Calculations on Pt4ScYSi2 (Amm2) with r²SCAN yield a bulk modulus of 177 GPa.
Calculations on Al2BeSiN4 (I-42m) with r²SCAN yield a net moment of 0.00 μB per atom.
Calculations on half-Heusler TiPtGe (F-43m) (-1% uniaxial strain along [111]) with r²SCAN yield an energy relative to the unstrained cell of 1.322 meV/atom and a uniaxial stress, positive in tension of -2.294 GPa.
With r2SCAN with HSE06 band edges, we obtain for interstitial O in geikielite (MgTiO3) (R-3) (remark: further charges may be stable) a zero phonon line (hole capture at charge -2) of 3.29 eV, a relaxation energy (hole capture at charge -2) of 1.28 eV, a mean phonon energy (hole capture at charge -2) of 58 meV, a lower bound on the Huang Rhys factor (hole capture at charge -2) of 22.3, a classical barrier to nonradiative capture (hole capture at charge -2) of 0.78 eV and an emission peak if radiative (hole capture at charge -2) of 2.00 eV.
With MS-B86bl, we obtain for ordered AlP0.5Sb0.5 (R3m) a volume of 25.2 Å³ per atom.
Calculations on MoTmO4 (C2/c) with hybrid HSE06, Reuss's bound at 300 K yield a Reuss bulk modulus at 300 K by HSE06 of 160.1 GPa.
Calculations on InNiLa4 (C2/c) with r²SCAN yield a unscreened plasma energy of free electrons of 2.16 eV, a least unscreened plasma energy over polarisations of 2.05 eV, a lowest plasmon of 11.22 eV, a plasmonic quality −ε1/ε2 at 633 nm of 0.38, a sunlight absorbed by an opaque piece of 36 % and a daylight through a 10 nm film of 25 %.
Calculations on Ga3RuMg2 (P63/mmc) with PBEsol+DMFT at 600 K with a fixed double counting, paramagnetic yield a paramagnet's gap by DMFT of 0.0 eV, a mass enhancement by DMFT of 1.07, an electronic heat capacity coefficient γ by DMFT, per formula unit of 11.4 mJ/(mol K²), an instantaneous local moment by DMFT of 1.397 μB and a lasting local moment by DMFT of 0.13 μB.
Calculations on SnCr4AgSe8 (F-43m) with r²SCAN yield a states at Fermi level with spin-orbit coupling of 0.26 per eV per atom.
With r²SCAN, we obtain for ScRhAuZn (F-43m) a unscreened plasma energy of free electrons of 6.47 eV, a lowest plasmon of 12.28 eV, a plasmonic quality −ε1/ε2 at 633 nm of 0.44, a sunlight absorbed by an opaque piece of 36 %, a daylight through a 10 nm film of 43 % and a mean interband ε2 from 800 to 2500 nm of 19.
Calculations on substitutional F on the O site (F(O)) in magnesium selenate (Pnma) (8d site (0.12, 0.05, 0.33)) with r2SCAN with HSE06 band edges yield a zero phonon line (hole capture at charge 0) of 2.94 eV, a relaxation energy (hole capture at charge 0) of 1.94 eV, a mean phonon energy (hole capture at charge 0) of 45 meV, a lower bound on the Huang Rhys factor (hole capture at charge 0) of 42.8, a classical barrier to nonradiative capture (hole capture at charge 0) of 0.13 eV and an emission peak if radiative (hole capture at charge 0) of 1.01 eV.
Calculations on RbNaBr2 (R-3m) with GGA-PBEsol yield a lowest optical phonon at the zone centre (negative if imaginary) of 68.70 cm⁻¹, a mean electronic relative permittivity of 2.783, a long-wavelength refractive index (mean over directions) of 1.668 and a birefringence (extraordinary less ordinary index) of 0.014.